* MgCs2Cl4 in #139: LDA cell volume 405.8 Å³, number of atoms in the cell 14
* InPd6Y2 in #164: GGA-PBEsol cell volume V 164.9 Å³, number of formula units Z 1, volume per atom 18.32 Å³
* InNiY2 in #26: r²SCAN conventional cell volume (Z = 2) 192.5 Å³
* Ba2ScO3Cl in P4/nmm: r²SCAN cell volume V (Z = 2) 262.7 Å³, volume per atom 18.77 Å³
* Zn3Ni2Pd in #123: HSE unit cell volume 75.71 Å³, number of atoms in the cell 6
* VRb2I2Cl4 in #139: r²SCAN+U+rVV10 unit cell volume (Z = 2) 560.3 Å³
* SiNH7 in #160: r²SCAN+rVV10 unit cell volume (hexagonal axes, Z = 3) 273.2 Å³, volume per atom 10.12 Å³
* NiPt2Ge2 in #38: GGA-PBE volume of the unit cell 311.3 Å³, number of formula units Z 4